HSE06 predicts that Rb3Cu2ZnF9 (space group P-3m1) has a max. abs. magnetic moment per Cu atom (within atomic spheres) of 0.86 Bohr magnetons.
r²SCAN predicts that FePd2Rh (space group I-4m2) (pressure: 4 GPa) has a volume of 13.9 Å3/atom.
r²SCAN predicts that AgPdO2 (space group P2/m) has an elastic stiffness constant C44 of 40.4 GPa, an elastic stiffness constant C55 of 31.5 GPa, an elastic stiffness constant C66 of 19.8 GPa, an elastic stiffness constant C15 of 7.2 GPa, an elastic stiffness constant C25 of 10.6 GPa and an elastic stiffness constant C35 of 2.9 GPa.
r²SCAN predicts that Hf3Ti2In (space group Cmmm) has a nearest-neighbour bond length d(Hf–Ti) of 2.93 angstrom and a nearest-neighbour bond length d(Hf–In) of 3.01 angstrom.
PBEsol gives ZnIn2S2Se2 (space group P1) (pressure: 8 GPa) a minimum optical phonon frequency ω_min at the Γ point (imaginary modes negative) of 67.48 1/cm.
r²SCAN predicts that Eu6PoO12 (space group R-3) has a V_zz at the Po nucleus of 11.5 ×10²¹ V/m² and an asymmetry parameter of the electric field gradient at Po of 0.00.
r²SCAN with spin–orbit coupling gives Ag(C4H4N2)(NO2) (space group C2/c) an intrinsic electrical conductivity in the most conductive direction divided by the relaxation time at 900 K of 0.00024 ×10¹⁸ per Ω m s, a second-largest eigenvalue of the σ/τ tensor at zero doping and 900 K of 0.00021 ×10¹⁸ per Ω m s and an undoped conductivity-to-relaxation-time ratio in the third most conductive principal direction at 900 K of 0.00017 ×10¹⁸ per Ω m s.
r²SCAN gives Nb3GaC (space group Cmcm) a crystallographic density D_x of 8.05 g cm⁻³, an energy above the lowest-energy combination of other phases of -26 meV per atom, a cohesive energy of the solid of 6.53 eV/atom and a DOS at E_F of 0.46 per eV per atom.
r²SCAN gives HfAlSi (space group Cmcm) an unscreened plasma frequency of 4.99 eV, an rms electron group velocity at E_F of 6.38 ×10⁵ m/s, an electrical resistivity times electron MFP of 13.5 ×10⁻¹⁶ Ω m², a lowest plasma frequency ω_p of 4.19 eV, a largest intraband plasma frequency of 5.60 eV and a ρλ product along the best axis of 10.4 ×10⁻¹⁶ Ω m².
r²SCAN predicts that GaSiAs (space group Imm2) has a crystallographic density D_x of 4.38 g cm⁻³ and a cohesive energy of the solid of 3.74 eV/atom.
r²SCAN+rVV10 shifted to the HSE06 gap gives CsAl(NH2)4 (space group P4/n) a direct absorption onset at α = 1 μm⁻¹ of 5.49 eV, a calculated onset–gap separation (E_onset − E_gap) of 0.55 eV, a direct absorption onset at α = 10 μm⁻¹ of 6.28 eV, an optical absorption coefficient for vertical transitions at a wavelength of 589 nm of 0.00 per μm and a photovoltaic efficiency limit of a 0.5 μm film from direct optical transitions of 0.0 %.
MS0 predicts that In3BP4 (space group P-4m2) has a volume of 21.8 Å3/atom.